{"compound": "tetragonal Ti10Mn8FeCo", "space_group": "#139", "method": "MACE-MPA-0 (machine-learned potential)", "isotropic shear modulus μ (Hill approximation) [GPa]": 72.70, "polycrystalline Young's modulus (Hill) [GPa]": 190.9, "elastic tensor component C11 [GPa]": 261.5, "elastic tensor component C12 [GPa]": 152.4, "elastic tensor component C13 [GPa]": 97.80, "elastic tensor component C33 [GPa]": 309.6}
{"compound": "orthorhombic YAu4Ga", "space_group": "#65", "method": "PET-OMat-S (machine-learned potential)", "isotropic shear modulus μ (Hill approximation) [GPa]": 20.24, "polycrystalline Young's modulus (Hill) [GPa]": 57.08, "Poisson's ratio (Voigt–Reuss–Hill average)": 0.410, "longitudinal wave speed cL in a polycrystal [km s⁻¹]": 3.194, "transverse elastic wave velocity in the polycrystal [km s⁻¹]": 1.247, "ΘD (elastic) [K]": 154.7}
{"compound": "Ga2AlInP3As", "space_group": "Cm", "method": "PBEsol", "isotropic shear modulus μ (Hill approximation) [GPa]": 42.20, "polycrystalline Young's modulus (Hill) [GPa]": 106.9, "mixing energy relative to Ga2Al2P3As and Ga2In2P3As in the Cmm2 structure [meV atom⁻¹]": 4.562, "Poisson's ratio (Voigt–Reuss–Hill average)": 0.267, "Vickers hardness (empirical model) [GPa]": 6.372, "longitudinal wave speed cL in a polycrystal [km s⁻¹]": 5.600}
{"compound": "cubic Cs2KInF6", "space_group": "#225", "system": "using the Cs2KNiF6 cell parameters", "method": "PBEsol", "isotropic shear modulus μ (Hill approximation) [GPa]": 23.78, "polycrystalline Young's modulus (Hill) [GPa]": 63.71, "elastic tensor component C11 [GPa]": 132.3, "elastic tensor component C12 [GPa]": 33.06, "elastic tensor component C44 [GPa]": 13.81}
{"compound": "trigonal ordered Sn0.375Ge0.25Si0.375", "space_group": "#156", "method": "PET-OMat-S (machine-learned potential)", "isotropic shear modulus μ (Hill approximation) [GPa]": 24.33, "polycrystalline Young's modulus (Hill) [GPa]": 62.91, "elastic tensor component C11 [GPa]": 83.61, "elastic tensor component C12 [GPa]": 29.13, "elastic tensor component C13 [GPa]": 31.04, "elastic tensor component C33 [GPa]": 109.3}
{"compound": "cubic ScAgZn2", "space_group": "#225", "method": "SevenNet-l3i5 (machine-learned potential)", "isotropic shear modulus μ (Hill approximation) [GPa]": 16.38, "polycrystalline Young's modulus (Hill) [GPa]": 46.12, "elastic tensor component C11 [GPa]": 94.02, "elastic tensor component C12 [GPa]": 78.34, "elastic tensor component C44 [GPa]": 26.69, "Poisson's ratio (Voigt–Reuss–Hill average)": 0.408}
{"compound": "tetragonal Ta4AlSi", "space_group": "#97", "method": "PET-MAD-S 1.6 (machine-learned potential)", "isotropic shear modulus μ (Hill approximation) [GPa]": 102.0, "polycrystalline Young's modulus (Hill) [GPa]": 256.3, "elastic tensor component C11 [GPa]": 286.3, "elastic tensor component C12 [GPa]": 130.8, "elastic tensor component C13 [GPa]": 108.2, "elastic tensor component C33 [GPa]": 310.9}
{"compound": "triclinic Ag3AuHg2O8", "space_group": "#2", "method": "MACE-MPA-0 (machine-learned potential)", "isotropic shear modulus μ (Hill approximation) [GPa]": 27.77, "polycrystalline Young's modulus (Hill) [GPa]": 74.75, "largest normal-mode wavenumber at the simulation cell's Brillouin-zone center [cm⁻¹]": 538.4, "mixing energy relative to Ag2HgO4 and Au2HgO4 in the I41/a structure [meV atom⁻¹]": -3.408, "Poisson's ratio (Voigt–Reuss–Hill average)": 0.346, "longitudinal wave speed cL in a polycrystal [km s⁻¹]": 3.602}
{"compound": "SrTiNb2O8", "space_group": "C2/m", "method": "PBEsol", "isotropic shear modulus μ (Hill approximation) [GPa]": 28.25, "polycrystalline Young's modulus (Hill) [GPa]": 71.33, "Poisson's ratio (Voigt–Reuss–Hill average)": 0.262, "longitudinal wave speed cL in a polycrystal [km s⁻¹]": 4.685, "transverse elastic wave velocity in the polycrystal [km s⁻¹]": 2.659}
{"compound": "monoclinic GeCdSn2SbAs3", "space_group": "#8", "method": "PET-OMat-S (machine-learned potential)", "isotropic shear modulus μ (Hill approximation) [GPa]": 7.42, "polycrystalline Young's modulus (Hill) [GPa]": 20.81, "Poisson's ratio (Voigt–Reuss–Hill average)": 0.402, "longitudinal wave speed cL in a polycrystal [km s⁻¹]": 2.953, "transverse elastic wave velocity in the polycrystal [km s⁻¹]": 1.198, "ΘD (elastic) [K]": 128.8}
{"compound": "monoclinic Al2GaSe3", "space_group": "#12", "method": "PET-OMAD-S+D3(BJ) (machine-learned potential)", "isotropic shear modulus μ (Hill approximation) [GPa]": 18.30, "polycrystalline Young's modulus (Hill) [GPa]": 46.26, "Poisson's ratio (Voigt–Reuss–Hill average)": 0.264}